{"compound": "sodium bismuth copper oxide NaBiCu2O4", "space_group": "P4/nmm", "method": "hybrid DFT (HSE06)", "calculated Eg [eV]": 2.69}
{"compound": "WMo2Te6", "space_group": "P3m1", "system": "electrons", "method": "HSE06+SOC", "thermopower S with 1e+18 carriers/cm³ at 900 K [uV/K]": -406, "thermopower S with 1e+19 carriers/cm³ at 900 K [uV/K]": -529, "thermopower S with 1e+20 carriers/cm³ at 900 K [uV/K]": -338, "thermopower S with 1e+21 carriers/cm³ at 900 K [uV/K]": -155}
{"compound": "Fr2ICl", "space_group": "R-3m", "method": "r²SCAN+rVV10", "average QTAIM atomic volume of Fr [Å3]": 46.4, "average QTAIM atomic volume of I [Å3]": 62.5, "average QTAIM atomic volume of Cl [Å3]": 40.5}
{"compound": "YCoIn5", "space_group": "P4/mmm", "method": "DFT (r2SCAN)", "perceptual lightness L*": 84, "colour parameter a*": -3, "CIELAB b*": 2, "metric chroma C*ab": 3}
{"compound": "Heusler GaNbCo2", "method": "DFT-PBEsol", "electronic mean free path λ at T = 300 K weighted by contribution to the current [nm]": 6.5, "current spin polarization (majority spin positive) [%]": 100}
{"compound": "CrIrPd6", "space_group": "P4/mmm", "method": "DFT-PBEsol", "remark": "doubtful", "mean density of states in a window of roughly ±0.2 eV centred on EF [states/eV per atom]": 1.399, "spin polarization near the Fermi level [%]": 21.33, "Voigt–Reuss–Hill shear modulus [GPa]": 82.38, "VRH Young's modulus [GPa]": 218.9, "C11 [GPa]": 362.0, "C12 [GPa]": 108.3}
{"compound": "bismuth indium sulfide Bi2In4S9", "space_group": "P-3c1", "method": "r²SCAN+SOC", "spin-splitting energy ΔE (VB) [meV]": 0.00, "valence-band spin-splitting strength αv [eV Å]": 0.00, "CB spin splitting [meV]": 0.00, "spin-splitting parameter α of the conduction band [eV Å]": 0.00}
{"compound": "Ni4Cu3Al7", "space_group": "Amm2", "system": "Ge substituting for Al (site 2 of 7), 7.14% Ge", "method": "WC", "mean density of states in a window of roughly ±0.4 eV centred on EF [states/eV per atom]": 0.288}
{"compound": "thallium silver copper iodide Tl2AgCuI4", "space_group": "I-42m", "method": "r²SCAN+rVV10", "NN Cu–I separation [Å]": 2.65, "NN Ag–I separation [Å]": 2.86, "NN Tl–I separation [Å]": 3.50}
{"compound": "Sc5Ru3 intermetallic", "space_group": "P63/mcm", "method": "DFT (r2SCAN)", "resistivity–mean free path product along the worst axis [×10⁻¹⁶ Ω m²]": 34.5}
{"compound": "FePd4Cu3 intermetallic", "space_group": "C2/m", "method": "DFT (r2SCAN)", "resistivity–mean free path product along the worst axis [×10⁻¹⁶ Ω m²]": 15.1, "current spin polarisation P [%]": 44}
{"compound": "sodium lithium oxide NaLi7O4", "space_group": "Imm2", "method": "RPA@r²SCAN", "enthalpy of formation [eV atom⁻¹]": -1.87}
{"compound": "SeIBr", "space_group": "Cm", "method": "r²SCAN+rVV10 shifted to the HSE06 gap", "calculated onset energy in excess of the band gap Eg [eV]": 0.12, "direct absorption edge (α = 10 μm⁻¹) [eV]": 2.36, "linear absorption coefficient (direct transitions, 589 nm) [per μm]": 4.7, "maximum theoretical PV efficiency for a 0.5-micrometer-thick absorber (direct absorption only) [%]": 27.1}
{"compound": "Cu2Sb-type FeMnAs", "method": "DFT (r2SCAN)", "per-axis rms displacement of Mn atoms from equilibrium at 0 K [Å]": 0.047, "per-axis rms displacement of Fe atoms from equilibrium at 0 K [Å]": 0.043, "per-axis rms displacement of As atoms from equilibrium at 0 K [Å]": 0.039}
{"compound": "Ni6GaGe", "space_group": "P4/mmm", "method": "DFT (r2SCAN)", "ε″ (interband, 0.5 eV)": 34, "ε″ (interband, 0.75 eV)": 65, "ε″ (interband, 1 eV)": 86, "ε″ (interband, 1.25 eV)": 71, "ε″ (interband, 1.5 eV)": 50, "ε″ (interband, 2 eV)": 27}
{"compound": "P42/mnm GeO2(110) on a F-43m CdS(110) substrate", "method": "r²SCAN+rVV10", "ideal work of separation [J/m²]": 0.412, "shortest nearest-neighbour distance across the interface [Å]": 2.36, "potential step due to the interface dipole [eV]": 0.375}